Within DFT-r2SCAN, Cd7SeTe6 (R3m) is found to have a cell volume V (hexagonal axes) of 1441 Å³, a number of atoms in the cell of 42 and a volume per atom of 34.31 Å³.

BaCdPb (P63/mmc) was studied in mBEEF, where its unit cell volume (Z = 2) equals 217.4 Å³.

CuZnP2O7 (P-1) was studied in DFT-r2SCAN, where its unit cell volume (Z = 2) equals 237.8 Å³ and its volume per atom equals 10.81 Å³.

Within HSEsol, Pb2SeTe (R-3m) is found to have a conventional cell volume (hexagonal axes) of 737.6 Å³ and a number of formula units Z of 6.

Within DFT (LDA), MgSi2 (P42/mnm) is found to have a unit cell volume (6 atoms) of 136.2 Å³ and a volume per atom of 22.70 Å³.

Sr2CrO5 (C2/m) was studied in DFT-r2SCAN, where its cell volume V (32 atoms) equals 516.2 Å³.

Ni3Fe2SnO8 (P2/m) was studied in r2SCAN+U, where its unit cell volume (14 atoms) equals 154.0 Å³ and its volume per atom equals 11.00 Å³.

Si(SeO3)2 (P42/m) was studied in HSE06+D3, where its unit cell volume equals 311.4 Å³ and its number of atoms in the cell equals 18.